Computed values

Calculations on RuPt [R-3m] with DFT (r2SCAN) yield a color coordinate L* of 91, a redness (a*) of 1, a b* of 3 and a C* of 4.
With AK13, we obtain for chalcopyrite magnesium germanium diarsenide (0.5 GPa) a conduction-band effective mass of 0.22 m0.
Calculations on LiB13C2 [Imma, #74] with DFT (r2SCAN) yield an electron density-of-states effective mass of 1.9 m0, a CB effective density of states at room temperature of 6.6e+19 cm⁻³, an energy separation to the next conduction band of 0.10 eV, an effective mass of holes of 1.1 m0, a hole density-of-states effective mass of 1.6 m0 and an effective density of states for holes at room temperature of 4.9e+19 cm⁻³.
Calculations on CoPt2 [Immm] with MACE-MPA-0 (machine-learned potential) yield a minimum optical phonon frequency ω_min at the Γ point (imaginary modes negative) of 91.76 cm-1.
With the study of doping limits (r2SCAN+rVV10, against HSE06's band edges), we obtain for strontium selenogallate (SrGa2Se4) [Cccm, #66] a p-type pinning level E_pin − E_VBM of 0.25 eV, an n-type doping limit below the conduction band minimum of 0.18 eV and a max(n-type doping limit below CBM, p-type doping limit above VBM) of 0.25 eV.
With r2SCAN with spin–orbit coupling, we obtain for BaYAgTeSe2 [Cmcm, #63] an undoped Seebeck coefficient at 600 K in the density-of-states scattering model of 261 uV/K and an undoped Seebeck coefficient at 900 K in the density-of-states scattering model of 83 uV/K.
Calculations on Sr5In5Sn [P-6m2, #187] with DFT (r2SCAN) yield an E_form of -0.56 eV per atom.
Calculations on TaO2(110)/Cs2Se3(110) with r2SCAN+rVV10 (remark: this method failed a lab check: work of separation) yield a work of separation (WoS) of 0.86 J/m².
Calculations on C7H6ClN5 [P21/c] with r2SCAN+rVV10 shifted to the HSE06 gap yield a n(0) of 1.78, an optical dielectric constant of 3.17, a refractive index n (λ = 589 nm) of 1.82, a long-wavelength birefringence of 0.269, a Δn at 589 nm of 0.294 and an Abbe number V_d of 25.
With r2SCAN+rVV10, we obtain for CaCm2Te4 [P2/m, #10] a number of electrons in occupied 6d states per curium atom of 2.0, a number of electrons in occupied 5f states per curium atom of 7.1, a center of gravity of occupied Cm 5f states relative to the valence band edge E_v of -3.26 eV, a per-atom electron population of the occupied Te(5s) states of 1.7, a centroid of the occupied Te 5s PDOS (E_VBM = 0) of -10.33 eV and a per-atom electron population of the occupied Te(5p) states of 4.7.
Calculations on BaLaCuSeS2 [Cmcm] with r2SCAN with spin–orbit coupling yield a σ_a/τ (undoped, 900 K) of 0.00086 ×10¹⁸ per Ω m s, a ratio of b-axis electrical conductivity to relaxation time at 900 K without doping of 0.00033 ×10¹⁸ per Ω m s and an intrinsic c-axis conductivity normalised by the relaxation time τ at 900 K of 0.00035 ×10¹⁸ per Ω m s.
Calculations on PaPuO4 [R-3m] with hybrid DFT (HSE06) yield a calculated bandgap of 2.01 eV.
Calculations on Be2Si2As3P [C2] with HSE06 with spin–orbit coupling yield an intrinsic S(900 K) along the σ_max axis of -11 uV/K, a thermopower S at 900 K (undoped, direction of second-highest electrical conductivity) of 47 uV/K and an intrinsic Seebeck coefficient along the least conductive principal axis at 900 K of -85 uV/K.
Calculations on BaSrAl4S4Se4 [C222, #21] with DFT (PBEsol) yield a minimum optical phonon frequency ω_min at the Γ point (imaginary modes negative) of 39.11 cm-1, an ε_∞ (isotropic average) of 5.134 and a long-wavelength index of refraction (isotropic average) of 2.266.
Calculations on Gd2PbAt2 [P-3m1, #164] with r2SCAN+rVV10 shifted to the HSE06 gap yield a n_o(589 nm) of 1.84 and a c-axis refractive index at 589 nm of 3.24.
Calculations on elpasolite Cs2NaErCl6 with GW (G0W0 from r2SCAN) (remark: 4f levels left out) yield a calculated minimum direct band gap of 8.67 eV, a quasi-particle pole strength at the valence band top of 0.81 and a quasiparticle renormalization factor Z at the CBM of 0.87.
Calculations on UPdAl [P-62m, #189] with SevenNet-0 (machine-learned potential) (remark: without LO-TO splitting) yield a highest optical phonon frequency at Γ of 337 cm-1.
Calculations on Ti2Cd [I4/mmm, #139] with DFT (r2SCAN) yield a bulk elastic modulus of 99 GPa.
With r2SCAN+rVV10, we obtain for CsSrPuBr6 [P-31c, #163] an energy above hull (E_hull) of 65 meV atom⁻¹, a cohesive energy (E_coh) of 3.80 eV per atom, a crystal density of 4.12 g/cm³ and a spin-orbit-corrected formation energy per atom of -2.080 eV per atom.
Calculations on crystalline Hf3TaC4 on a-ZrO2, with 4.5 interfacial O atoms per nm² with r2SCAN with HSE06 band edges (remark: a learned potential made the glass; doubtful) yield a φ_Bp of 4.386 eV.
With DFT (r2SCAN), we obtain for Ca2LuRuO6(10-1) [P21/c, #14] (terminated by O over O, O and Ca) a calculated band gap energy at the crystal face of 1.06 eV.
Calculations on PdPt9In2 [P4/mmm, #123] with DFT (r2SCAN) yield a reflectivity (450 nm) of 58 %, a reflectivity (550 nm) of 66 %, a reflectivity (633 nm) of 68 % and a reflectivity (650 nm) of 68 %.
Calculations on Sr4LaMn5O13 [Pm, #6] with r2SCAN+U yield a total magnetic moment per atom of 0.00 μB/atom.
Calculations on YMg5Cu2 [Immm, #71] with DFT (r2SCAN) yield an unscreened free-electron (Drude) plasma energy of 6.06 eV, a smallest eigenvalue of the unscreened plasma frequency tensor of 5.90 eV, an energy of the lowest plasmon mode of 11.35 eV, a plasmonic FOM (−Re ε/Im ε) at 633 nm of 0.71, a solar absorptivity of the opaque material of 27 % and a luminous transmittance T_lum for a 10 nm thin film of 27 %.